Calculated properties

When CH3EuO7S (P41) is calculated with r2SCAN+rVV10, the E_form is -1.68 eV atom⁻¹.
When SnTl₂S₃ (C2/m, #12) is calculated with vdW-DF2, the E_form is -0.50 eV atom⁻¹.
We ran r²SCAN on PdSr₂ (Pnma, #62) and found that its E_form is -0.41 eV atom⁻¹.
When Cs₃Sb₂Br₉ (P3̄m1, #164) is calculated with r2SCAN+rVV10, the E_form is -1.35 eV atom⁻¹.
We ran r2SCAN+U+rVV10 on K2CdMnBr6 (P21/c) and found that its E_form is -1.48 eV atom⁻¹.
When Na6ZnTe4 (P63mc) is calculated with r2SCAN+rVV10, the E_form is -1.00 eV atom⁻¹.
We ran LDA on MoTaSnS₆ (P3m1, #156) (remark: doubtful: it includes the strain energy of another functional's geometry) and found that its E_form is -0.77 eV atom⁻¹.
When Nb₅TaC₃Te₆ (Cm, #8) is calculated with PET-OMat-S (machine-learned potential) (remark: doubtful: it includes the strain energy of another functional's geometry), the E_form is -0.52 eV atom⁻¹.
We ran r²SCAN on RuBaGe₃ (I4mm, #107) and found that its E_form is -0.39 eV atom⁻¹.
When YCu2Si (P63/mmc) is calculated with PBEsol, the E_form is -0.48 eV atom⁻¹.
When TlCuTe₂ (I4̄2d, #122) is calculated with HSE06 (remark: doubtful: it includes the strain energy of another functional's geometry), the E_form is -0.23 eV atom⁻¹. Experiment gives TlCuTe2 (phase not stated) a formation enthalpy of -72.6 kJ/mol (298 K, EMF).
We ran r²SCAN on Al₃Fe₅ (Cmmm, #65) and found that its E_form is -0.18 eV atom⁻¹.
When ScCuRbF₆ (P312, #149) is calculated with SevenNet-l3i5 (machine-learned potential), the E_form is -2.93 eV atom⁻¹.
When Sn₂NpLiBr₈ (P2/m, #10) is calculated with r2SCAN+rVV10, the E_form is -1.29 eV atom⁻¹.
We ran PBEsol on AuNaSe₂ (C2/m, #12) and found that its E_form is -0.48 eV atom⁻¹.
We ran mBEEF on CoFeSi (P6₃/mmc, #194) (remark: doubtful: it includes the strain energy of another functional's geometry) and found that its E_form is -0.31 eV atom⁻¹.
When PtTiSe₂Te₂ (Cm, #8) is calculated with PET-OMat-S (machine-learned potential) (remark: doubtful: it includes the strain energy of another functional's geometry), the E_form is -0.65 eV atom⁻¹.
We ran r²SCAN on Cr₂HgSe₃S (Imm2, #44) and found that its E_form is -0.73 eV atom⁻¹.
We ran r2SCAN+U on Ba₂CuB₂O₆ (C2/m, #12) and found that its E_form is -2.67 eV atom⁻¹.
We ran SCAN+rVV10 on LiMgHgSb (F-43m) and found that its E_form is -0.43 eV atom⁻¹.
When Sc5HfRh6 (Cmmm) is calculated with r²SCAN, the E_form is -1.05 eV atom⁻¹.
When Ge₂SnPbC₂ (Imm2, #44) (1 + 1 superlattice) is calculated with HSE06 (remark: doubtful: the cells may differ in a second way, such as a distortion that only some of them made, so their differences needn't come from the stated change), the E_form is 0.87 eV atom⁻¹.
When Pt₅PdMg₄ (Pmmm, #47) is calculated with r²SCAN, the E_form is -0.73 eV atom⁻¹.
We ran HSE06 on Sn₃BaO₄ (P6̄2c, #190) and found that its E_form is -1.69 eV atom⁻¹.